First-principles data

1. Lu(CH<sub>3</sub>ON)<sub>2</sub>(HCO<sub>2</sub>)<sub>3</sub> in C2: r²SCAN energy above the hull (EAH) 119 meV/atom, cohesive energy 4.88 eV atom⁻¹, volumetric mass density 2.77 g/cc
2. SrPb2US6 in R3: r²SCAN+rVV10 energy above the hull (EAH) 87 meV/atom, cohesive energy 4.50 eV atom⁻¹, volumetric mass density 5.58 g/cc, formation energy per atom including spin-orbit coupling -1.207 eV atom⁻¹
3. KCrAs<sub>2</sub>O<sub>7</sub> in P-1: r²SCAN+U energy above the hull (EAH) 0.0 meV/atom, volumetric mass density 3.82 g/cc
4. Bi<sub>3</sub>O<sub>3</sub>(AsO<sub>4</sub>) in R3m: r²SCAN energy above the hull (EAH) 57 meV/atom, cohesive energy 4.01 eV atom⁻¹, volumetric mass density 7.92 g/cc, formation energy per atom including spin-orbit coupling -1.191 eV atom⁻¹
5. K<sub>3</sub>AgCo<sub>2</sub>Br<sub>8</sub> in P-3m1: r²SCAN+U+rVV10 energy above the hull (EAH) 62 meV/atom, volumetric mass density 3.63 g/cc
6. GeS2 in Ibam: r²SCAN+rVV10 energy above the hull (EAH) 39 meV/atom, cohesive energy 3.77 eV atom⁻¹, volumetric mass density 2.94 g/cc [measured: GeS2 (orthorhombic, Fdd2): density = 2.94 g/cm³ (287 K); GeS2 (phase not stated): cohesive energy = 3.63 eV per atom (heats of formation)]
7. BaCa2PbCl8 in P2/m: r²SCAN+rVV10 energy above the hull (EAH) 74 meV/atom, cohesive energy 4.14 eV atom⁻¹, volumetric mass density 3.20 g/cc, formation energy per atom including spin-orbit coupling -2.427 eV atom⁻¹
8. LiRaZr<sub>2</sub>F<sub>11</sub> in I4/m: r²SCAN energy above the hull (EAH) 0.0 meV/atom, cohesive energy 5.62 eV atom⁻¹, volumetric mass density 5.33 g/cc, formation energy per atom including spin-orbit coupling -4.010 eV atom⁻¹
9. Li<sub>2</sub>ScPuSe<sub>4</sub> in P2/m: r²SCAN energy above the hull (EAH) 19 meV/atom, cohesive energy 4.34 eV atom⁻¹, volumetric mass density 5.70 g/cc, formation energy per atom including spin-orbit coupling -1.765 eV atom⁻¹
10. BaAg<sub>2</sub>Br<sub>4</sub> in I-42d: r²SCAN+rVV10 energy above the hull (EAH) 59 meV/atom, cohesive energy 3.36 eV atom⁻¹, volumetric mass density 5.22 g/cc
11. K<sub>2</sub>HfTeO<sub>6</sub> in Fm-3m: r²SCAN energy above the hull (EAH) 0.0 meV/atom, cohesive energy 5.02 eV atom⁻¹, volumetric mass density 6.21 g/cc, formation energy per atom including spin-orbit coupling -2.276 eV atom⁻¹
12. C<sub>10</sub>H<sub>12</sub>F<sub>6</sub>NO<sub>2</sub>P in P-1: r²SCAN+rVV10 energy above the hull (EAH) 132 meV/atom, cohesive energy 4.74 eV atom⁻¹, volumetric mass density 1.84 g/cc
13. double perovskite Cs<sub>2</sub>KEuCl<sub>6</sub>: r²SCAN+rVV10 energy above the hull (EAH) 24 meV/atom, cohesive energy 3.65 eV atom⁻¹, volumetric mass density 3.19 g/cc
14. EuSc(BO3)2 in R-3: r²SCAN energy above the hull (EAH) 22 meV/atom, cohesive energy 6.69 eV atom⁻¹, volumetric mass density 4.64 g/cc
15. CuFeAsO<sub>6</sub> in C2/c: r²SCAN+U energy above the hull (EAH) 137 meV/atom, volumetric mass density 5.47 g/cc
16. lammerite (Cu<sub>3</sub>(AsO<sub>4</sub>)<sub>2</sub>) in P2<sub>1</sub>/c: r²SCAN energy above the hull (EAH) 0.0 meV/atom, cohesive energy 4.17 eV atom⁻¹, volumetric mass density 5.24 g/cc [measured: density = 5.263 g/cm³ (lammerite, X-ray density from cell)]
17. DyYO<sub>2</sub>(CN<sub>2</sub>) in P3m1: r²SCAN (remark: 4f levels left out) energy above the hull (EAH) 0.0 meV/atom, volumetric mass density 5.53 g/cc
18. Na<sub>2</sub>CeBr<sub>6</sub> in P-31c: r²SCAN+rVV10 energy above the hull (EAH) 1 meV/atom, cohesive energy 3.50 eV atom⁻¹, volumetric mass density 3.87 g/cc
19. TlBa<sub>2</sub>LaO<sub>5</sub> in Cmc2<sub>1</sub>: r²SCAN energy above the hull (EAH) 22 meV/atom, cohesive energy 5.20 eV atom⁻¹, volumetric mass density 7.17 g/cc, formation energy per atom including spin-orbit coupling -2.498 eV atom⁻¹
20. Cs<sub>2</sub>LiAlBi<sub>2</sub> in Ibam: r²SCAN+rVV10 energy above the hull (EAH) 0.0 meV/atom, cohesive energy 2.55 eV atom⁻¹, volumetric mass density 5.51 g/cc, formation energy per atom including spin-orbit coupling -0.533 eV atom⁻¹
21. NaAgCdF4 in Imma: r²SCAN energy above the hull (EAH) 53 meV/atom, cohesive energy 3.41 eV atom⁻¹, volumetric mass density 4.82 g/cc
22. Tl<sub>2</sub>SiSe<sub>2</sub>S in C2/m: r²SCAN+rVV10 energy above the hull (EAH) 0.0 meV/atom, cohesive energy 3.61 eV atom⁻¹, volumetric mass density 6.24 g/cc, formation energy per atom including spin-orbit coupling -0.562 eV atom⁻¹
23. Li<sub>2</sub>MoCl<sub>6</sub> in R-3: r²SCAN+U+rVV10 energy above the hull (EAH) 0.0 meV/atom, volumetric mass density 2.78 g/cc
24. La2CuAlS5 in Cmc21: r²SCAN energy above the hull (EAH) 41 meV/atom, cohesive energy 5.14 eV atom⁻¹, volumetric mass density 4.60 g/cc
25. francium copper zirconium sulfide (FrCuZrS3) in No. 63: r²SCAN energy above the hull (EAH) 0.0 meV/atom, volumetric mass density 5.29 g/cc, formation energy per atom including spin-orbit coupling -1.472 eV atom⁻¹
26. Hg<sub>2</sub>PO<sub>3</sub>F in Ibam: r²SCAN energy above the hull (EAH) 0.0 meV/atom, cohesive energy 3.63 eV atom⁻¹, volumetric mass density 6.66 g/cc, formation energy per atom including spin-orbit coupling -1.668 eV atom⁻¹
27. Rb3LiPa2S6 in C2/m: r²SCAN+rVV10 energy above the hull (EAH) 15 meV/atom, cohesive energy 4.78 eV atom⁻¹, volumetric mass density 4.59 g/cc, formation energy per atom including spin-orbit coupling -1.756 eV atom⁻¹
28. Tl2CePuS4 in P2/m: r²SCAN+rVV10 energy above the hull (EAH) 1 meV/atom, cohesive energy 4.73 eV atom⁻¹, volumetric mass density 6.94 g/cc, formation energy per atom including spin-orbit coupling -1.548 eV atom⁻¹
29. NaCdInF<sub>6</sub> in P4<sub>2</sub>nm: r²SCAN energy above the hull (EAH) 8 meV/atom, cohesive energy 3.85 eV atom⁻¹, volumetric mass density 4.61 g/cc
30. Li4MnW3O12 in P2: r²SCAN+U energy above the hull (EAH) 60 meV/atom, volumetric mass density 6.21 g/cc
31. K<sub>3</sub>TlU<sub>2</sub>Se<sub>6</sub> in C2/m: r²SCAN+rVV10 energy above the hull (EAH) 27 meV/atom, cohesive energy 4.22 eV atom⁻¹, volumetric mass density 5.72 g/cc, formation energy per atom including spin-orbit coupling -1.427 eV atom⁻¹
32. Fr<sub>3</sub>Mn<sub>2</sub>Cl<sub>7</sub> in I4/mmm: r²SCAN+U+rVV10 energy above the hull (EAH) 6 meV/atom, volumetric mass density 4.72 g/cc, formation energy per atom including spin-orbit coupling -1.993 eV atom⁻¹